First-principles data

NiRh2Al3 (P4/mmm) by r2SCAN → plasma frequency 4.96 eV, rms Fermi velocity 5.06 ×10⁵ m/s, resistivity times mean free path 12.8 ×10⁻¹⁶ Ω m², lowest plasma frequency 4.42 eV, highest plasma frequency 5.20 eV, resistivity times mean free path along best axis 12.1 ×10⁻¹⁶ Ω m²
Pt$_{2}$AuAl (P4/mmm) by r2SCAN → plasma frequency 2.53 eV, rms Fermi velocity 5.44 ×10⁵ m/s, resistivity times mean free path 43.3 ×10⁻¹⁶ Ω m², lowest plasma frequency 2.33 eV, highest plasma frequency 2.63 eV, resistivity times mean free path along best axis 38.7 ×10⁻¹⁶ Ω m²
AgAu12Zn3 (P4/mmm) by r2SCAN → plasma frequency 7.19 eV, rms Fermi velocity 10.6 ×10⁵ m/s, resistivity times mean free path 10.4 ×10⁻¹⁶ Ω m², lowest plasma frequency 6.97 eV, highest plasma frequency 7.30 eV, resistivity times mean free path along best axis 10.1 ×10⁻¹⁶ Ω m²
CaRu$_{2}$PN (Cmcm) by r2SCAN → plasma frequency 3.84 eV, rms Fermi velocity 4.90 ×10⁵ m/s, resistivity times mean free path 16.9 ×10⁻¹⁶ Ω m², lowest plasma frequency 3.02 eV, highest plasma frequency 4.32 eV, resistivity times mean free path along best axis 13.8 ×10⁻¹⁶ Ω m²
SrY$_{4}$Rh$_{5}$ (P4/mmm) by r2SCAN → plasma frequency 4.34 eV, rms Fermi velocity 5.97 ×10⁵ m/s, resistivity times mean free path 17.4 ×10⁻¹⁶ Ω m², lowest plasma frequency 4.00 eV, highest plasma frequency 4.95 eV, resistivity times mean free path along best axis 14.4 ×10⁻¹⁶ Ω m²
Cs$_{3}$Ag$_{2}$AcF$_{9}$ (P$\bar{3}$m1) by r2SCAN → plasma frequency 0.54 eV, rms Fermi velocity 1.02 ×10⁵ m/s, resistivity times mean free path 195 ×10⁻¹⁶ Ω m², lowest plasma frequency 0.38 eV, highest plasma frequency 0.60 eV, resistivity times mean free path along best axis 167 ×10⁻¹⁶ Ω m²
La$_{3}$YAl$_{2}$ (Pmc2$_{1}$) by r2SCAN → plasma frequency 1.92 eV, rms Fermi velocity 2.12 ×10⁵ m/s, resistivity times mean free path 30.5 ×10⁻¹⁶ Ω m², lowest plasma frequency 1.74 eV, highest plasma frequency 2.19 eV, resistivity times mean free path along best axis 26.0 ×10⁻¹⁶ Ω m²
Ba$_{2}$SrZn$_{9}$ (R$\bar{3}$m) by r2SCAN → plasma frequency 4.24 eV, rms Fermi velocity 5.79 ×10⁵ m/s, resistivity times mean free path 17.0 ×10⁻¹⁶ Ω m², lowest plasma frequency 4.11 eV, highest plasma frequency 4.29 eV, resistivity times mean free path along best axis 16.4 ×10⁻¹⁶ Ω m²
Sr2Ir2Ge2B (C2/m) by r2SCAN → plasma frequency 3.29 eV, rms Fermi velocity 5.51 ×10⁵ m/s, resistivity times mean free path 26.2 ×10⁻¹⁶ Ω m², lowest plasma frequency 1.77 eV, highest plasma frequency 4.79 eV, resistivity times mean free path along best axis 12.9 ×10⁻¹⁶ Ω m²
SrPd$_{2}$Ga$_{2}$ (P4/nmm) by r2SCAN → plasma frequency 4.94 eV, rms Fermi velocity 6.25 ×10⁵ m/s, resistivity times mean free path 13.3 ×10⁻¹⁶ Ω m², lowest plasma frequency 3.45 eV, highest plasma frequency 5.54 eV, resistivity times mean free path along best axis 10.4 ×10⁻¹⁶ Ω m²
Ag$_{2}$AlSnS$_{4}$ (I$\bar{4}$) by r2SCAN → plasma frequency 0.76 eV, rms Fermi velocity 1.94 ×10⁵ m/s, resistivity times mean free path 202 ×10⁻¹⁶ Ω m², lowest plasma frequency 0.70 eV, highest plasma frequency 0.78 eV, resistivity times mean free path along best axis 190 ×10⁻¹⁶ Ω m²
SrAu$_{6}$Al$_{3}$ (P1) by r2SCAN → plasma frequency 3.92 eV, rms Fermi velocity 6.29 ×10⁵ m/s, resistivity times mean free path 21.4 ×10⁻¹⁶ Ω m², lowest plasma frequency 3.63 eV, highest plasma frequency 4.11 eV, resistivity times mean free path along best axis 19.8 ×10⁻¹⁶ Ω m²
Mn$_{3}$Co (P$\bar{1}$) by r2SCAN → plasma frequency 1.91 eV, rms Fermi velocity 1.86 ×10⁵ m/s, resistivity times mean free path 26.8 ×10⁻¹⁶ Ω m², lowest plasma frequency 1.32 eV, highest plasma frequency 2.68 eV, resistivity times mean free path along best axis 14.3 ×10⁻¹⁶ Ω m²
CeSi2 (I41/amd) by r2SCAN → plasma frequency 4.40 eV, rms Fermi velocity 4.71 ×10⁵ m/s, resistivity times mean free path 13.2 ×10⁻¹⁶ Ω m², lowest plasma frequency 4.31 eV, highest plasma frequency 4.57 eV, resistivity times mean free path along best axis 12.4 ×10⁻¹⁶ Ω m²
V$_{3}$Mo$_{3}$Ru (P2$_{1}$/m) by r2SCAN → plasma frequency 4.96 eV, rms Fermi velocity 5.04 ×10⁵ m/s, resistivity times mean free path 10.8 ×10⁻¹⁶ Ω m², lowest plasma frequency 4.76 eV, highest plasma frequency 5.23 eV, resistivity times mean free path along best axis 9.36 ×10⁻¹⁶ Ω m²
Ca$_{2}$LaRhO$_{6}$ (P2$_{1}$/c) by r2SCAN → plasma frequency 0.52 eV, rms Fermi velocity 1.00 ×10⁵ m/s, resistivity times mean free path 210 ×10⁻¹⁶ Ω m², lowest plasma frequency 0.42 eV, highest plasma frequency 0.57 eV, resistivity times mean free path along best axis 179 ×10⁻¹⁶ Ω m²
Cu (P6/mmm) by r2SCAN → plasma frequency 8.30 eV, rms Fermi velocity 10.3 ×10⁵ m/s, resistivity times mean free path 7.46 ×10⁻¹⁶ Ω m², lowest plasma frequency 8.19 eV, highest plasma frequency 8.36 eV, resistivity times mean free path along best axis 7.24 ×10⁻¹⁶ Ω m² [expt.: Cu (Fm-3m): plasma energy = 8.4 eV (300 K, infrared Drude fit)]
Fr$_{2}$Pu$_{3}$S$_{6}$ (C2/m) by r2SCAN+rVV10 → plasma frequency 0.33 eV, rms Fermi velocity 0.60 ×10⁵ m/s, resistivity times mean free path 331 ×10⁻¹⁶ Ω m², lowest plasma frequency 0.05 eV, highest plasma frequency 0.46 eV, resistivity times mean free path along best axis 194 ×10⁻¹⁶ Ω m²
Pd$_{7}$In$_{3}$ (C2/m) by r2SCAN → plasma frequency 4.45 eV, rms Fermi velocity 6.52 ×10⁵ m/s, resistivity times mean free path 17.7 ×10⁻¹⁶ Ω m², lowest plasma frequency 3.76 eV, highest plasma frequency 5.31 eV, resistivity times mean free path along best axis 14.1 ×10⁻¹⁶ Ω m²
MgRh$_{14}$Cu (P4/mmm) by r2SCAN → plasma frequency 4.82 eV, rms Fermi velocity 3.02 ×10⁵ m/s, resistivity times mean free path 7.44 ×10⁻¹⁶ Ω m², lowest plasma frequency 3.80 eV, highest plasma frequency 5.25 eV, resistivity times mean free path along best axis 6.44 ×10⁻¹⁶ Ω m²
Nb2FeB2 (P4/mbm) by r2SCAN → plasma frequency 3.03 eV, rms Fermi velocity 3.47 ×10⁵ m/s, resistivity times mean free path 20.7 ×10⁻¹⁶ Ω m², lowest plasma frequency 2.95 eV, highest plasma frequency 3.18 eV, resistivity times mean free path along best axis 19.4 ×10⁻¹⁶ Ω m²
MgPd$_{3}$Sn$_{3}$ (R$\bar{3}$) by r2SCAN → plasma frequency 4.79 eV, rms Fermi velocity 8.30 ×10⁵ m/s, resistivity times mean free path 18.6 ×10⁻¹⁶ Ω m², lowest plasma frequency 4.44 eV, highest plasma frequency 5.43 eV, resistivity times mean free path along best axis 14.3 ×10⁻¹⁶ Ω m²
IrNb$_{3}$Te$_{6}$ (P6$_{3}$22) by r2SCAN → plasma frequency 1.17 eV, rms Fermi velocity 1.71 ×10⁵ m/s, resistivity times mean free path 70.9 ×10⁻¹⁶ Ω m², lowest plasma frequency 0.93 eV, highest plasma frequency 1.55 eV, resistivity times mean free path along best axis 48.6 ×10⁻¹⁶ Ω m²
ordered HfPtCuIn$_{0.5}$Al$_{0.5}$ (P$\bar{4}$m2) by r2SCAN → plasma frequency 3.31 eV, rms Fermi velocity 4.35 ×10⁵ m/s, resistivity times mean free path 20.9 ×10⁻¹⁶ Ω m², lowest plasma frequency 3.11 eV, highest plasma frequency 3.41 eV, resistivity times mean free path along best axis 20.1 ×10⁻¹⁶ Ω m²
LaCu$_{4}$Ge$_{2}$ (Cmmm) by r2SCAN → plasma frequency 5.62 eV, rms Fermi velocity 8.31 ×10⁵ m/s, resistivity times mean free path 13.3 ×10⁻¹⁶ Ω m², lowest plasma frequency 5.17 eV, highest plasma frequency 6.25 eV, resistivity times mean free path along best axis 11.9 ×10⁻¹⁶ Ω m²
Zr$_{2}$Zn$_{15}$Al$_{2}$ (R$\bar{3}$m) by r2SCAN → plasma frequency 3.91 eV, rms Fermi velocity 6.08 ×10⁵ m/s, resistivity times mean free path 20.5 ×10⁻¹⁶ Ω m², lowest plasma frequency 3.78 eV, highest plasma frequency 4.17 eV, resistivity times mean free path along best axis 17.4 ×10⁻¹⁶ Ω m²
Zr$_{2}$Nb$_{2}$Pd (I4/mmm) by r2SCAN → plasma frequency 4.74 eV, rms Fermi velocity 4.35 ×10⁵ m/s, resistivity times mean free path 10.1 ×10⁻¹⁶ Ω m², lowest plasma frequency 3.79 eV, highest plasma frequency 5.15 eV, resistivity times mean free path along best axis 8.55 ×10⁻¹⁶ Ω m²
Sr3Rh3P2 (Pnma) by r2SCAN → plasma frequency 1.85 eV, rms Fermi velocity 2.65 ×10⁵ m/s, resistivity times mean free path 42.8 ×10⁻¹⁶ Ω m², lowest plasma frequency 1.45 eV, highest plasma frequency 2.43 eV, resistivity times mean free path along best axis 27.7 ×10⁻¹⁶ Ω m²
NiPtSn2 (P-3m1) by r2SCAN → plasma frequency 7.04 eV, rms Fermi velocity 9.31 ×10⁵ m/s, resistivity times mean free path 9.55 ×10⁻¹⁶ Ω m², lowest plasma frequency 5.16 eV, highest plasma frequency 7.82 eV, resistivity times mean free path along best axis 7.73 ×10⁻¹⁶ Ω m²
ScNbGaC (P$\bar{6}$m2) by r2SCAN → plasma frequency 3.91 eV, rms Fermi velocity 5.61 ×10⁵ m/s, resistivity times mean free path 19.9 ×10⁻¹⁶ Ω m², lowest plasma frequency 1.34 eV, highest plasma frequency 4.70 eV, resistivity times mean free path along best axis 14.2 ×10⁻¹⁶ Ω m²
ordered In$_{0.2}$Ga$_{0.8}$ (Fmmm) by r2SCAN → plasma frequency 10.54 eV, rms Fermi velocity 15.3 ×10⁵ m/s, resistivity times mean free path 7.12 ×10⁻¹⁶ Ω m², lowest plasma frequency 10.20 eV, highest plasma frequency 10.74 eV, resistivity times mean free path along best axis 6.79 ×10⁻¹⁶ Ω m²
Co$_{2}$BeGe (Fm$\bar{3}$m) by r2SCAN → plasma frequency 4.65 eV, rms Fermi velocity 5.40 ×10⁵ m/s, resistivity times mean free path 13.5 ×10⁻¹⁶ Ω m²